Ca (space group Im-3m) was studied in PET-OMat-S (machine-learned potential), where its cell volume V (2 atoms) equals 83.97 Å³. Within rMS-RPBEl, PdRh₂Mg₆ (space group P-3m1) is found to have a cell volume V (9 atoms) of 154.8 Å³ and a volume per atom of 17.20 Å³. Within r2SCAN+U, monoclinic Li₂V₂P₃O₁₂ is found to have a unit cell volume of 880.1 Å³ and a number of atoms in the cell of 76. Ga₂CdSiAs₄ (space group I-42m) was studied in WC, where its unit cell volume equals 374.2 Å³ and its number of formula units Z equals 2. Within DFT-r2SCAN, Ir₂Ta (space group C2/m) is found to have a volume of the conventional unit cell of 183.7 Å³ and a number of atoms in the cell of 12. VCaP₂O₇ (space group P-1) was studied in r2SCAN+U, where its cell volume V (Z = 2) equals 256.3 Å³ and its volume per atom equals 11.65 Å³. HfZrTi2O8 (space group Cmm2) was studied in DFT-PBEsol, where its unit-cell volume (24 atoms) equals 274.3 Å³. Within DFT-r2SCAN, AlY₃O₆ (space group Cmc2₁) is found to have a volume of the unit cell of 521.6 Å³ and a number of formula units Z of 4. Within DFT-r2SCAN, NbAgSrO₄ (space group P-6c2) is found to have a volume of the unit cell of 226.4 Å³, a number of atoms in the cell of 14 and a volume per atom of 16.17 Å³. TaAcRa₂O₆ (space group R-3) was studied in r2SCANh, where its volume of the conventional unit cell (hexagonal axes) equals 518.1 Å³ and its number of atoms in the cell equals 30. Within r2SCAN+U, LaVF5 (space group C2/c) is found to have a volume of the conventional unit cell of 471.8 Å³ and a number of atoms in the cell of 28. Within DFT-HSE06, SnPb5Si2 (space group Amm2) is found to have a volume of the unit cell (Z = 2) of 553.3 Å³.